Calculated properties

r2SCAN gives La2Co3RuSi4 (P-4m2) a magnetic moment of 1.22 μB/formula unit. r2SCAN predicts that MoB2O6 (Pnma) has a total magnetic moment of 0.00 μB/formula unit.